DFT results

compound  symmetry  functional  result
Sn2TeS  P4/mmm  DFT (PBE)  unit-cell volume 116.3 Å³; number of formula units Z 1
Nb2Pd4TlGa  Pmmm  DFT (PBEsol)  conventional cell volume 128.5 Å³; number of atoms in the cell 8
MgZr3As  Pm-3m  DFT (PBEsol)  conventional cell volume (5 atoms) 124.3 Å³
Sr4Mg4SnPb3  Pm  PET-OMAD-S (machine-learned potential)  conventional cell volume 354.3 Å³; number of atoms in the cell 12
La3Y3Zn3Al2Ga  Imm2  hybrid DFT (HSE06)  volume of the conventional unit cell (24 atoms) 607.2 Å³
Ba2Ca3Mg2  I4/mmm  r²SCAN+rVV10  conventional cell volume 586.9 Å³; number of formula units Z 2
Sb2Os2O7  Fd-3m  SevenNet-0 (machine-learned potential)  unit cell volume (Z = 8) 1072 Å³
ScHgC2  P4/nmm  PW91  conventional cell volume (8 atoms) 134.3 Å³